DFT results

Within DFT-r2SCAN, Nb3Sb(PO4)6 (space group R3) is found to have an elastic tensor component C11 of 97.3 GPa, an elastic tensor component C12 of 39.0 GPa, an elastic tensor component C13 of 37.6 GPa, an elastic tensor component C33 of 66.6 GPa, an elastic tensor component C44 of 43.3 GPa and an elastic tensor component C14 of -15.3 GPa. Within DFT-r2SCAN, BaSr2TiO5 (space group Immm) is found to have an elastic tensor component C11 of 230 GPa, an elastic tensor component C12 of 55.1 GPa, an elastic tensor component C13 of 75.9 GPa, an elastic tensor component C22 of 215 GPa, an elastic tensor component C23 of 54.1 GPa and an elastic tensor component C33 of 235 GPa. Within DFT-r2SCAN, Cd₃In (space group Pm3̄m) (remark: elastically unstable) is found to have an elastic tensor component C11 of 86.2 GPa, an elastic tensor component C12 of 31.5 GPa and an elastic tensor component C44 of -4.3 GPa. BiVSe₂ (space group C2) was studied in DFT-r2SCAN, where its elastic tensor component C44 equals 29.9 GPa, its elastic tensor component C55 equals 10.0 GPa, its elastic tensor component C66 equals 6.6 GPa, its elastic tensor component C15 equals 17.5 GPa, its elastic tensor component C25 equals -0.1 GPa and its elastic tensor component C35 equals -1.0 GPa. Within DFT-r2SCAN, VP₄ (space group C2/c) is found to have an elastic tensor component C46 of 11.5 GPa. Within DFT-r2SCAN, Zr₃Ni₃Sb₄ (space group I4̄3d) is found to have an elastic tensor component C11 of 229 GPa, an elastic tensor component C12 of 78.0 GPa and an elastic tensor component C44 of 64.9 GPa. AgAuSe (space group Cmcm) was studied in DFT-r2SCAN, where its elastic tensor component C44 equals 8.5 GPa, its elastic tensor component C55 equals 13.1 GPa and its elastic tensor component C66 equals 7.2 GPa. In₂S₃ (space group Cc) was studied in r2SCAN+rVV10, where its elastic tensor component C44 equals 13.5 GPa, its elastic tensor component C55 equals 15.0 GPa, its elastic tensor component C66 equals 15.5 GPa, its elastic tensor component C15 equals 6.7 GPa, its elastic tensor component C25 equals -7.4 GPa and its elastic tensor component C35 equals -1.8 GPa. Sc₂MoNi₉ (space group P4/mmm) was studied in DFT-r2SCAN, where its elastic tensor component C11 equals 278 GPa, its elastic tensor component C12 equals 139 GPa, its elastic tensor component C13 equals 141 GPa, its elastic tensor component C33 equals 271 GPa, its elastic tensor component C44 equals 112 GPa and its elastic tensor component C66 equals 111 GPa. LiVO₂(IO₃)₂ (space group P2₁/c) was studied in DFT-r2SCAN, where its elastic tensor component C11 equals 81.2 GPa, its elastic tensor component C12 equals 21.1 GPa, its elastic tensor component C13 equals 31.0 GPa, its elastic tensor component C22 equals 64.2 GPa, its elastic tensor component C23 equals 23.9 GPa and its elastic tensor component C33 equals 143 GPa. Au₂Ga (space group P2₁/m) was studied in DFT-r2SCAN, where its elastic tensor component C11 equals 141 GPa, its elastic tensor component C12 equals 98.7 GPa, its elastic tensor component C13 equals 113 GPa, its elastic tensor component C22 equals 99.5 GPa, its elastic tensor component C23 equals 92.2 GPa and its elastic tensor component C33 equals 193 GPa. Ti6Co5Pt (space group Immm) was studied in DFT-r2SCAN, where its elastic tensor component C44 equals 88.9 GPa, its elastic tensor component C55 equals 75.8 GPa and its elastic tensor component C66 equals 88.7 GPa. Within DFT-r2SCAN, Sr₂Cu(BO₃)₂ (space group C2/m) is found to have an elastic tensor component C46 of -9.3 GPa. Within DFT-r2SCAN, LaAu (space group Pnma) is found to have an elastic tensor component C44 of 26.1 GPa, an elastic tensor component C55 of 11.9 GPa and an elastic tensor component C66 of 23.5 GPa. Within DFT-r2SCAN, Sc₄InSiC₂ (space group P6̄m2) is found to have an elastic tensor component C11 of 198 GPa, an elastic tensor component C12 of 62.2 GPa, an elastic tensor component C13 of 37.9 GPa, an elastic tensor component C33 of 217 GPa and an elastic tensor component C44 of 53.4 GPa. Within DFT-r2SCAN, LaRhGeSi₂ (space group I4mm) is found to have an elastic tensor component C11 of 197 GPa, an elastic tensor component C12 of 71.6 GPa, an elastic tensor component C13 of 74.7 GPa, an elastic tensor component C33 of 203 GPa, an elastic tensor component C44 of 59.5 GPa and an elastic tensor component C66 of 57.9 GPa.